Within r2SCAN with spin–orbit coupling, holes in KNO₃ phase IV (No. 62) (remark: The holes are so heavy that they may hop rather than move in bands, which the calculation assumes) is found to have a thermoelectric power (TEP) at 300 K with doping of 1e+18 per cubic centimetre of 805 uV/K, a thermoelectric power (TEP) at 300 K with doping of 1e+19 per cubic centimetre of 607 uV/K, a thermoelectric power (TEP) at 300 K with doping of 1e+20 per cubic centimetre of 408 uV/K and a thermoelectric power (TEP) at 300 K with doping of 1e+21 per cubic centimetre of 213 uV/K. Within HSE06 with spin–orbit coupling, holes in Ca3Te2Se (Immm) is found to have a thermoelectric power (TEP) at 300 K with doping of 1e+18 per cubic centimetre of 378 uV/K, a thermoelectric power (TEP) at 300 K with doping of 1e+19 per cubic centimetre of 194 uV/K, a thermoelectric power (TEP) at 300 K with doping of 1e+20 per cubic centimetre of 82 uV/K and a thermoelectric power (TEP) at 300 K with doping of 1e+21 per cubic centimetre of 26 uV/K. Holes in CLa₂N₂O₄Si (No. 2) was studied in HSE06 with spin–orbit coupling, where its thermoelectric power (TEP) at 300 K with doping of 1e+18 per cubic centimetre equals 629 uV/K, its thermoelectric power (TEP) at 300 K with doping of 1e+19 per cubic centimetre equals 431 uV/K, its thermoelectric power (TEP) at 300 K with doping of 1e+20 per cubic centimetre equals 235 uV/K and its thermoelectric power (TEP) at 300 K with doping of 1e+21 per cubic centimetre equals 63 uV/K. Electrons in GeAs2Te4 (R-3m) was studied in r2SCAN with spin–orbit coupling (remark: The undoped crystal's own electrons and holes change the coefficient by 10 μV/K or more up to 10¹⁸ per cm³ at 300 K, up to 10¹⁹ at 600 K and up to 10²⁰ at 900 K, and the second set's often at heavier doping and lower temperature too. Those values hang on the gap, and on giving electrons and holes the same relaxation time. r2SCAN usually makes a gap too narrow. HSE06 gives these bands a gap of 0.31 eV), where its thermoelectric power (TEP) at 300 K with doping of 1e+18 per cubic centimetre equals -205 uV/K, its thermoelectric power (TEP) at 300 K with doping of 1e+19 per cubic centimetre equals -237 uV/K, its thermoelectric power (TEP) at 300 K with doping of 1e+20 per cubic centimetre equals -99 uV/K and its thermoelectric power (TEP) at 300 K with doping of 1e+21 per cubic centimetre equals -66 uV/K. Within HSE06 with spin–orbit coupling, holes in C₄KLaN₈Si (No. 18) is found to have a thermoelectric power (TEP) at 300 K with doping of 1e+18 per cubic centimetre of 675 uV/K, a thermoelectric power (TEP) at 300 K with doping of 1e+19 per cubic centimetre of 477 uV/K, a thermoelectric power (TEP) at 300 K with doping of 1e+20 per cubic centimetre of 282 uV/K and a thermoelectric power (TEP) at 300 K with doping of 1e+21 per cubic centimetre of 107 uV/K. Within HSE06 with spin–orbit coupling, holes in In2SeS (R3m) is found to have a thermoelectric power (TEP) at 300 K with doping of 1e+18 per cubic centimetre of 488 uV/K, a thermoelectric power (TEP) at 300 K with doping of 1e+19 per cubic centimetre of 292 uV/K, a thermoelectric power (TEP) at 300 K with doping of 1e+20 per cubic centimetre of 118 uV/K and a thermoelectric power (TEP) at 300 K with doping of 1e+21 per cubic centimetre of 27 uV/K. Within r2SCAN with spin–orbit coupling, holes in F₃O₂Re (No. 14) (remark: The holes are so heavy that they may hop rather than move in bands, which the calculation assumes) is found to have a thermoelectric power (TEP) at 300 K with doping of 1e+18 per cubic centimetre of 808 uV/K, a thermoelectric power (TEP) at 300 K with doping of 1e+19 per cubic centimetre of 609 uV/K, a thermoelectric power (TEP) at 300 K with doping of 1e+20 per cubic centimetre of 411 uV/K and a thermoelectric power (TEP) at 300 K with doping of 1e+21 per cubic centimetre of 217 uV/K. Electron carriers in Mo₂O₁₁V₂ (No. 166) was studied in r2SCAN with spin–orbit coupling (remark: The undoped crystal's own electrons and holes change the coefficient by 10 μV/K or more up to 10¹⁹ per cm³ at 900 K, and the second set's often at heavier doping and lower temperature too. Those values hang on the gap, and on giving electrons and holes the same relaxation time. r2SCAN usually makes a gap too narrow. HSE06 gives these bands a gap of 1.74 eV), where its thermoelectric power (TEP) at 300 K with doping of 1e+18 per cubic centimetre equals -527 uV/K, its thermoelectric power (TEP) at 300 K with doping of 1e+19 per cubic centimetre equals -334 uV/K, its thermoelectric power (TEP) at 300 K with doping of 1e+20 per cubic centimetre equals -164 uV/K and its thermoelectric power (TEP) at 300 K with doping of 1e+21 per cubic centimetre equals -84 uV/K. Holes in diamond-cubic Ge (Fd-3m) was studied in r2SCAN with spin–orbit coupling (remark: The undoped crystal's own electrons and holes change the coefficient by 10 μV/K or more up to 10¹⁹ per cm³ at 600 K and up to 10¹⁹ at 900 K, and the second set's often at heavier doping and lower temperature too. Those values, of which some even have their sign reversed, hang on the gap, and on giving electrons and holes the same relaxation time. r2SCAN usually makes a gap too narrow. HSE06 gives these bands a gap of 0.69 eV), where its thermoelectric power (TEP) at 300 K with doping of 1e+18 per cubic centimetre equals 377 uV/K, its thermoelectric power (TEP) at 300 K with doping of 1e+19 per cubic centimetre equals 195 uV/K and its thermoelectric power (TEP) at 300 K with doping of 1e+20 per cubic centimetre equals 81 uV/K. Holes in Ca₂GaNbO₆ (No. 12) was studied in r2SCAN with spin–orbit coupling, where its thermoelectric power (TEP) at 300 K with doping of 1e+18 per cubic centimetre equals 636 uV/K, its thermoelectric power (TEP) at 300 K with doping of 1e+19 per cubic centimetre equals 438 uV/K, its thermoelectric power (TEP) at 300 K with doping of 1e+20 per cubic centimetre equals 244 uV/K and its thermoelectric power (TEP) at 300 K with doping of 1e+21 per cubic centimetre equals 85 uV/K. Holes in C₂Na₂O₄ (No. 14) was studied in HSE06 with spin–orbit coupling, where its thermoelectric power (TEP) at 300 K with doping of 1e+18 per cubic centimetre equals 804 uV/K, its thermoelectric power (TEP) at 300 K with doping of 1e+19 per cubic centimetre equals 605 uV/K, its thermoelectric power (TEP) at 300 K with doping of 1e+20 per cubic centimetre equals 407 uV/K and its thermoelectric power (TEP) at 300 K with doping of 1e+21 per cubic centimetre equals 212 uV/K. Within HSE06 with spin–orbit coupling, holes in LaO₁₂Y₇ (No. 15) is found to have a thermoelectric power (TEP) at 300 K with doping of 1e+18 per cubic centimetre of 742 uV/K, a thermoelectric power (TEP) at 300 K with doping of 1e+19 per cubic centimetre of 544 uV/K, a thermoelectric power (TEP) at 300 K with doping of 1e+20 per cubic centimetre of 347 uV/K and a thermoelectric power (TEP) at 300 K with doping of 1e+21 per cubic centimetre of 156 uV/K. Holes in MgS (No. 160) was studied in r2SCAN with spin–orbit coupling, where its thermoelectric power (TEP) at 300 K with doping of 1e+18 per cubic centimetre equals 640 uV/K, its thermoelectric power (TEP) at 300 K with doping of 1e+19 per cubic centimetre equals 443 uV/K, its thermoelectric power (TEP) at 300 K with doping of 1e+20 per cubic centimetre equals 256 uV/K and its thermoelectric power (TEP) at 300 K with doping of 1e+21 per cubic centimetre equals 120 uV/K. Holes in Ag₃As₂InO₈ (No. 12) was studied in r2SCAN with spin–orbit coupling (remark: The undoped crystal's own electrons and holes change the coefficient by 10 μV/K or more up to 10¹⁸ per cm³ at 600 K and up to 10¹⁹ at 900 K, and the second set's often at heavier doping and lower temperature too. Those values, of which some even have their sign reversed, hang on the gap, and on giving electrons and holes the same relaxation time. r2SCAN usually makes a gap too narrow. HSE06 gives these bands a gap of 2.00 eV), where its thermoelectric power (TEP) at 300 K with doping of 1e+18 per cubic centimetre equals 720 uV/K, its thermoelectric power (TEP) at 300 K with doping of 1e+19 per cubic centimetre equals 522 uV/K, its thermoelectric power (TEP) at 300 K with doping of 1e+20 per cubic centimetre equals 326 uV/K and its thermoelectric power (TEP) at 300 K with doping of 1e+21 per cubic centimetre equals 140 uV/K. Electron carriers in C₂₀H₁₂FeN₈Pd (No. 2) was studied in HSE06 with spin–orbit coupling (remark: The electrons are so heavy that they may hop rather than move in bands, which the calculation assumes), where its thermoelectric power (TEP) at 300 K with doping of 1e+18 per cubic centimetre equals -735 uV/K, its thermoelectric power (TEP) at 300 K with doping of 1e+19 per cubic centimetre equals -536 uV/K, its thermoelectric power (TEP) at 300 K with doping of 1e+20 per cubic centimetre equals -336 uV/K and its thermoelectric power (TEP) at 300 K with doping of 1e+21 per cubic centimetre equals -124 uV/K. Electron carriers in Cd(C₂H₆OS)₂(SCN)₂ (No. 2) was studied in HSE06 with spin–orbit coupling, where its thermoelectric power (TEP) at 300 K with doping of 1e+18 per cubic centimetre equals -680 uV/K, its thermoelectric power (TEP) at 300 K with doping of 1e+19 per cubic centimetre equals -482 uV/K, its thermoelectric power (TEP) at 300 K with doping of 1e+20 per cubic centimetre equals -286 uV/K and its thermoelectric power (TEP) at 300 K with doping of 1e+21 per cubic centimetre equals -103 uV/K. Electrons in Cu2GaAlTe4 (I-42m) was studied in r2SCAN with spin–orbit coupling (remark: The undoped crystal's own electrons and holes change the coefficient by 10 μV/K or more up to 10¹⁸ per cm³ at 600 K and up to 10¹⁹ at 900 K, and the second set's often at heavier doping and lower temperature too. Those values hang on the gap, and on giving electrons and holes the same relaxation time. r2SCAN usually makes a gap too narrow. HSE06 gives these bands a gap of 0.88 eV), where its thermoelectric power (TEP) at 300 K with doping of 1e+18 per cubic centimetre equals -360 uV/K, its thermoelectric power (TEP) at 300 K with doping of 1e+19 per cubic centimetre equals -176 uV/K and its thermoelectric power (TEP) at 300 K with doping of 1e+20 per cubic centimetre equals -59 uV/K. Holes in AgO₆SbSr₃ (No. 167) was studied in r2SCAN with spin–orbit coupling (remark: The holes are so heavy that they may hop rather than move in bands, which the calculation assumes), where its thermoelectric power (TEP) at 300 K with doping of 1e+18 per cubic centimetre equals 744 uV/K, its thermoelectric power (TEP) at 300 K with doping of 1e+19 per cubic centimetre equals 546 uV/K, its thermoelectric power (TEP) at 300 K with doping of 1e+20 per cubic centimetre equals 348 uV/K and its thermoelectric power (TEP) at 300 K with doping of 1e+21 per cubic centimetre equals 156 uV/K. Electron carriers in Ca₅Ge₂N₆ (No. 15) was studied in HSE06 with spin–orbit coupling, where its thermoelectric power (TEP) at 300 K with doping of 1e+18 per cubic centimetre equals -344 uV/K, its thermoelectric power (TEP) at 300 K with doping of 1e+19 per cubic centimetre equals -161 uV/K and its thermoelectric power (TEP) at 300 K with doping of 1e+20 per cubic centimetre equals -45 uV/K. Holes in Cu₄DyIn (No. 216) was studied in r2SCAN with spin–orbit coupling (remark: The undoped crystal's own electrons and holes change the coefficient by 10 μV/K or more up to 10²¹ per cm³ at 300 K, up to 10²¹ at 600 K and up to 10²¹ at 900 K, and the second set's often at heavier doping and lower temperature too. Those values hang on the overlap, and on giving electrons and holes the same relaxation time. r2SCAN can close a real gap. In the DFT code and without spin-orbit coupling, HSE06 gives these bands no gap), where its thermoelectric power (TEP) at 300 K with doping of 1e+18 per cubic centimetre equals 15 uV/K, its thermoelectric power (TEP) at 300 K with doping of 1e+19 per cubic centimetre equals 17 uV/K, its thermoelectric power (TEP) at 300 K with doping of 1e+20 per cubic centimetre equals 31 uV/K and its thermoelectric power (TEP) at 300 K with doping of 1e+21 per cubic centimetre equals 48 uV/K. Electron carriers in BiLaOS₂ (No. 129) was studied in HSE06 with spin–orbit coupling, where its thermoelectric power (TEP) at 300 K with doping of 1e+18 per cubic centimetre equals -478 uV/K, its thermoelectric power (TEP) at 300 K with doping of 1e+19 per cubic centimetre equals -280 uV/K and its thermoelectric power (TEP) at 300 K with doping of 1e+20 per cubic centimetre equals -94 uV/K. Electron carriers in La₂O₇SbY (No. 74) was studied in HSE06 with spin–orbit coupling, where its thermoelectric power (TEP) at 300 K with doping of 1e+18 per cubic centimetre equals -404 uV/K, its thermoelectric power (TEP) at 300 K with doping of 1e+19 per cubic centimetre equals -213 uV/K and its thermoelectric power (TEP) at 300 K with doping of 1e+20 per cubic centimetre equals -70 uV/K. Electron carriers in Ag₂F₆Ti (No. 136) was studied in r2SCAN with spin–orbit coupling (remark: The electrons are so heavy that they may hop rather than move in bands, which the calculation assumes), where its thermoelectric power (TEP) at 300 K with doping of 1e+18 per cubic centimetre equals -692 uV/K, its thermoelectric power (TEP) at 300 K with doping of 1e+19 per cubic centimetre equals -494 uV/K, its thermoelectric power (TEP) at 300 K with doping of 1e+20 per cubic centimetre equals -299 uV/K and its thermoelectric power (TEP) at 300 K with doping of 1e+21 per cubic centimetre equals -126 uV/K. Holes in Bi₂O₆S (No. 15) was studied in HSE06 with spin–orbit coupling, where its thermoelectric power (TEP) at 300 K with doping of 1e+18 per cubic centimetre equals 614 uV/K, its thermoelectric power (TEP) at 300 K with doping of 1e+19 per cubic centimetre equals 416 uV/K, its thermoelectric power (TEP) at 300 K with doping of 1e+20 per cubic centimetre equals 223 uV/K and its thermoelectric power (TEP) at 300 K with doping of 1e+21 per cubic centimetre equals 64 uV/K.